Task: estimate the r²SCAN with HSE06 band edges result for Ce on Zr's site in monoclinic ZrO2 (space group P21/c) (remark: further charges may be stable).
Answer: (-/0) defect level above the top of the valence band 3.77 eV and (-/0) defect level below the bottom of the conduction band 1.44 eV

Q: What does r²SCAN+rVV10 with HSE06 band edges give for a missing indium atom in InMgCuTe3 (space group Cm)?
A: The (3-/2-) defect level above the top of the valence band is 1.18 eV and the (3-/2-) defect level below the bottom of the conduction band is 0.24 eV.

Task: estimate the DD-RSH-CAM result for a tellurium-on-gallium antisite defect in Ga2GeTe (space group I-42d).
Answer: (0/+) defect level above the top of the valence band 0.25 eV, (0/+) defect level below the bottom of the conduction band 1.01 eV, (-/0) defect level above the top of the valence band 0.59 eV and (-/0) defect level below the bottom of the conduction band 0.67 eV

Task: estimate the hybrid DFT (HSE06) result for an indium-on-cadmium substitution in AlCd2AgO4 (space group I-42m).
Answer: (0/+) defect level above the top of the valence band 1.34 eV and (0/+) defect level below the bottom of the conduction band 0.02 eV

Q: What does r²SCAN with HSE06 band edges give for interstitial Fe in zinc-blende CdS (space group F-43m) (remark: further charges may be stable)?
A: The (2+/3+) defect level above the top of the valence band is 0.35 eV, the (2+/3+) defect level below the bottom of the conduction band is 1.76 eV, the (+/2+) defect level above the top of the valence band is 1.49 eV and the (+/2+) defect level below the bottom of the conduction band is 0.62 eV.

Task: estimate the hybrid DFT (HSE06) result for a nitrogen-on-boron antisite defect in h-boron nitride (remark: N_B(+2) may not be converged).
Answer: (+/2+) defect level above the top of the valence band 0.23 eV and (+/2+) defect level below the bottom of the conduction band 5.32 eV

Task: estimate the hybrid DFT (HSE06) result for an iron-on-thulium substitution in AgTmSe2 (space group P2_12_12_1) (remark: 4f levels left out).
Answer: (-/0) defect level above the top of the valence band 0.10 eV and (-/0) defect level below the bottom of the conduction band 1.95 eV

Q: What does r²SCAN+rVV10 with HSE06 band edges give for a tellurium-on-mercury antisite defect in ordered Hg0.25Cd0.75Te (space group P-43m)?
A: The (+/2+) defect level above the top of the valence band is 0.14 eV, the (+/2+) defect level below the bottom of the conduction band is 0.98 eV, the (0/+) defect level above the top of the valence band is 0.36 eV and the (0/+) defect level below the bottom of the conduction band is 0.76 eV.

Q: What does r²SCAN with HSE06 band edges give for a missing strontium atom in strontium bismuth niobium oxide (space group Cmc2_1) (remark: further charges may be stable)?
A: The (2+/3+) defect level above the top of the valence band is 0.62 eV, the (2+/3+) defect level below the bottom of the conduction band is 3.02 eV, the (2-/2+) defect level above the top of the valence band is 0.88 eV and the (2-/2+) defect level below the bottom of the conduction band is 2.76 eV.

Task: estimate the hybrid DFT (HSE06) result for Mg on Zn's site next to a vacancy of Zn in InGaZnO4 (space group P2/m) (an ordered alloy) (remark: the host may rearrange around Mg_Zn–v_Zn(+1); a lower state of Mg_Zn–v_Zn(+1) may be missing).
Answer: (2-/+) defect level above the top of the valence band 1.20 eV and (2-/+) defect level below the bottom of the conduction band 1.78 eV

Q: What does hybrid DFT (HSE06) give for a fluorine-on-sulfur substitution in SnLa2S5 (space group Pbam) (2d site at (0, 0.5, 0.5))?
A: The (0/+) defect level above the top of the valence band is 0.59 eV and the (0/+) defect level below the bottom of the conduction band is 0.00 eV.

Task: estimate the hybrid DFT (HSE06) result for Al on Ge's site in Ge2ON2 (space group Cmc21) (remark: further charges may be stable).
Answer: (-/0) defect level above the top of the valence band 1.02 eV and (-/0) defect level below the bottom of the conduction band 3.41 eV

Task: estimate the DD-RSH-CAM result for a hydrogen interstitial in monoclinic aluminum orthoniobate (space group C2/m).
Answer: (0/+) defect level above the top of the valence band 4.86 eV, (0/+) defect level below the bottom of the conduction band 1.78 eV, (-/0) defect level above the top of the valence band 6.05 eV and (-/0) defect level below the bottom of the conduction band 0.60 eV

Q: What does r²SCAN+rVV10 with HSE06 band edges give for Nd on Cd's site in MgCdTeSe (space group R3m) (remark: further charges may be stable; 4f levels left out)?
A: The (-/+) defect level above the top of the valence band is 1.72 eV and the (-/+) defect level below the bottom of the conduction band is 0.11 eV.

Q: What does hybrid DFT (HSE06) give for Sb on S's site in CdGaSbS (space group R3m)?
A: The (-/0) defect level above the top of the valence band is 0.03 eV and the (-/0) defect level below the bottom of the conduction band is 0.88 eV.

Q: What does r²SCAN+rVV10 with HSE06 band edges give for a missing cadmium atom in ordered Hg0.4Cd0.4Zn0.2Te (space group I-4m2) (remark: further charges may be stable)?
A: The (2-/0) defect level above the top of the valence band is 0.16 eV and the (2-/0) defect level below the bottom of the conduction band is 0.72 eV.

Task: estimate the hybrid DFT (HSE06) result for a missing zinc atom in Zn2SrSb2 (space group P-3m1).
Answer: (-/0) defect level above the top of the valence band 0.01 eV, (-/0) defect level below the bottom of the conduction band 0.36 eV, (2-/-) defect level above the top of the valence band 0.05 eV and (2-/-) defect level below the bottom of the conduction band 0.33 eV

Task: estimate the r²SCAN with HSE06 band edges result for a sulfur self-interstitial in hafnium oxysulfide (space group P2_13).
Answer: (0/2+) defect level above the top of the valence band 0.68 eV, (0/2+) defect level below the bottom of the conduction band 3.33 eV, (2-/0) defect level above the top of the valence band 3.04 eV and (2-/0) defect level below the bottom of the conduction band 0.97 eV

Task: estimate the hybrid DFT (HSE06) result for a tin-on-antimony substitution in stibnite diantimony trisulfide (Wyck. 4c, x/a = 0.35, y/b = 0.25, z/c = 0.97).
Answer: (-/+) defect level above the top of the valence band 0.68 eV and (-/+) defect level below the bottom of the conduction band 1.15 eV

Q: What does hybrid DFT (HSE06) give for N on O's site in Cs2SO4 (space group Pnma) (site 4c at 0.2 0.25 0.45)?
A: The (0/+) defect level above the top of the valence band is 1.29 eV, the (0/+) defect level below the bottom of the conduction band is 5.73 eV, the (-/0) defect level above the top of the valence band is 3.25 eV and the (-/0) defect level below the bottom of the conduction band is 3.77 eV.

Q: What does r²SCAN+rVV10 with HSE06 band edges give for a cobalt-on-gallium substitution in GaTeF (space group Pm) (site multiplicity 1, Wyckoff letter b, coordinates 0.14, 0.5, 0.52)?
A: The (0/+) defect level above the top of the valence band is 0.30 eV, the (0/+) defect level below the bottom of the conduction band is 2.58 eV, the (-/0) defect level above the top of the valence band is 0.67 eV, the (-/0) defect level below the bottom of the conduction band is 2.21 eV, the (2-/-) defect level above the top of the valence band is 2.77 eV and the (2-/-) defect level below the bottom of the conduction band is 0.11 eV.

Task: estimate the r²SCAN with HSE06 band edges result for a titanium-on-tantalum substitution in LiNbO3-type lithium metatantalate.
Answer: (2+/3+) defect level above the top of the valence band 1.00 eV, (2+/3+) defect level below the bottom of the conduction band 4.38 eV, (2-/-) defect level above the top of the valence band 4.90 eV and (2-/-) defect level below the bottom of the conduction band 0.48 eV

Task: estimate the r²SCAN with HSE06 band edges result for a magnesium-on-beryllium substitution in wurtzite beryllium telluride (space group P6_3mc).
Answer: (2-/0) defect level above the top of the valence band 2.79 eV and (2-/0) defect level below the bottom of the conduction band 0.13 eV

Task: estimate the r²SCAN with HSE06 band edges result for Nb on Mo's site in Al2MoO6 (space group P42/mnm) (remark: further charges may be stable).
Answer: (-/0) defect level above the top of the valence band 0.41 eV and (-/0) defect level below the bottom of the conduction band 1.79 eV

Q: What does PBE0 give for Ga vacancy in beta-Ga2O3 (space group C2/m) (remark: v_Ga(+1) can rearrange into a lower defect; the host may rearrange around v_Ga(+1); v_Ga can rearrange into a lower defect)?
A: The (-/+) defect level above the top of the valence band is 1.92 eV.

Q: What does r²SCAN with HSE06 band edges give for a lithium-on-magnesium substitution in MgNa4TeO6 (space group C2) (remark: further charges may be stable)?
A: The (-/0) defect level above the top of the valence band is 1.87 eV and the (-/0) defect level below the bottom of the conduction band is 2.73 eV.

Task: estimate the r²SCAN with HSE06 band edges result for interstitial Si in Y2SiO5 (space group P21/c) (remark: further charges may be stable).
Answer: (4-/3-) defect level above the top of the valence band 6.02 eV

Q: What does r²SCAN+rVV10 with HSE06 band edges give for a missing arsenic atom in InAsSe (space group Pnma)?
A: The (-/0) defect level above the top of the valence band is 0.05 eV and the (-/0) defect level below the bottom of the conduction band is 1.20 eV.

Task: estimate the hybrid DFT (HSE06) result for a carbon-on-oxygen substitution in W2La2O9 (space group P-1) (Wyck. 2i, x/a = 0.49, y/b = 0.15, z/c = 0.72) (remark: further charges may be stable).
Answer: (2+/4+) defect level above the top of the valence band 2.77 eV, (2+/4+) defect level below the bottom of the conduction band 1.72 eV, (0/2+) defect level above the top of the valence band 3.16 eV, (0/2+) defect level below the bottom of the conduction band 1.33 eV, (2-/0) defect level above the top of the valence band 3.43 eV and (2-/0) defect level below the bottom of the conduction band 1.06 eV

Q: What does r²SCAN+rVV10 with HSE06 band edges give for an indium-on-cadmium substitution in ordered Cd0.75Zn0.25Se (space group P-43m)?
A: The (0/+) defect level above the top of the valence band is 1.68 eV and the (0/+) defect level below the bottom of the conduction band is 0.02 eV.

Q: What does DFT (r2SCAN) give for the cadmium–vacancy complex (Cd_Ga–v_Ga) in wurtzite gallium mononitride (remark: Cd_Ga–v_Ga(-4) may not be converged; Cd_Ga–v_Ga can rearrange into a lower defect)?
A: The (4-/3-) defect level above the top of the valence band is 2.53 eV.

Task: estimate the hybrid DFT (HSE06) result for S vacancy in BaBiBS4 (space group C2/m) (site 4i at 0.34 0 0.95).
Answer: (0/2+) defect level above the top of the valence band 1.77 eV, (0/2+) defect level below the bottom of the conduction band 1.01 eV, (2-/0) defect level above the top of the valence band 1.80 eV and (2-/0) defect level below the bottom of the conduction band 0.98 eV